LiAgNb2O6 in R3 was studied in r²SCAN, where its volume of the unit cell (hexagonal axes, Z = 3) equals 349.8 Å³.

Within r2SCAN+U, MnFeSbO6 in Pmn21 is found to have a volume of the unit cell of 189.4 Å³, a number of formula units Z of 2 and a volume per atom of 10.52 Å³.

Within r²SCAN, Y in R-3m is found to have a volume of the unit cell (hexagonal axes, 12 atoms) of 402.5 Å³ and a volume per atom of 33.54 Å³.

Ta2Au2C in R-3m was studied in MACE-MPA-0 (machine-learned potential), where its volume of the unit cell (hexagonal axes, 15 atoms) equals 233.7 Å³.